Q: What does r2SCAN shifted to the HSE06 gap give for Sm7VO4Se8 in Pbam (remark: 4f levels left out)?
A: The theoretical absorption edge offset above Eg is 0.97 eV, the energy at which direct absorption first reaches 10 per micrometre is 4.02 eV, the α at 589 nm (direct transitions only) is 0.00 per μm and the theoretical maximum power conversion efficiency of a 0.5 μm thick solar cell from direct absorption is 2.8 %.

Task: estimate the r2SCAN shifted to the HSE06 gap result for orthorhombic ordered Cs0.75Na0.25Si in Cmcm.
Answer: theoretical absorption edge offset above Eg 0.29 eV, energy at which direct absorption first reaches 10 per micrometre 2.47 eV, α at 589 nm (direct transitions only) 0.91 per μm and theoretical maximum power conversion efficiency of a 0.5 μm thick solar cell from direct absorption 17.0 %

Task: estimate the r2SCAN shifted to the HSE06 gap result for monoclinic Na2CeS3 in C2/m.
Answer: theoretical absorption edge offset above Eg 0.10 eV, energy at which direct absorption first reaches 10 per micrometre 2.67 eV, α at 589 nm (direct transitions only) 0.00 per μm and theoretical maximum power conversion efficiency of a 0.5 μm thick solar cell from direct absorption 10.9 %

Q: What does r2SCAN+rVV10 shifted to the HSE06 gap give for orthorhombic NaHgAs in Fddd?
A: The theoretical absorption edge offset above Eg is 0.54 eV, the energy at which direct absorption first reaches 10 per micrometre is 2.42 eV, the α at 589 nm (direct transitions only) is 1.8 per μm and the theoretical maximum power conversion efficiency of a 0.5 μm thick solar cell from direct absorption is 15.8 %.

Q: What does r2SCAN+rVV10 shifted to the HSE06 gap give for GaGeSbSe in P3m1?
A: The theoretical absorption edge offset above Eg is 0.02 eV, the energy at which direct absorption first reaches 10 per micrometre is 2.03 eV, the α at 589 nm (direct transitions only) is 16 per μm and the theoretical maximum power conversion efficiency of a 0.5 μm thick solar cell from direct absorption is 21.2 %.

Q: What does r2SCAN+rVV10 shifted to the HSE06 gap give for monoclinic NpSe2Br2 in C2/m?
A: The theoretical absorption edge offset above Eg is 0.04 eV, the energy at which direct absorption first reaches 10 per micrometre is 1.68 eV, the α at 589 nm (direct transitions only) is 8.0 per μm and the theoretical maximum power conversion efficiency of a 0.5 μm thick solar cell from direct absorption is 30.1 %.

Q: What does r2SCAN+rVV10 shifted to the HSE06 gap give for monoclinic AlAsS3 in C2/m?
A: The theoretical absorption edge offset above Eg is 0.41 eV, the energy at which direct absorption first reaches 10 per micrometre is 3.50 eV, the α at 589 nm (direct transitions only) is 0.00 per μm and the theoretical maximum power conversion efficiency of a 0.5 μm thick solar cell from direct absorption is 9.5 %.

Task: estimate the r2SCAN+rVV10 shifted to the HSE06 gap result for rhombohedral Ba8As4Br3Cl in R-3m.
Answer: theoretical absorption edge offset above Eg 0.03 eV, energy at which direct absorption first reaches 10 per micrometre 2.45 eV, α at 589 nm (direct transitions only) 7.3 per μm and theoretical maximum power conversion efficiency of a 0.5 μm thick solar cell from direct absorption 27.1 %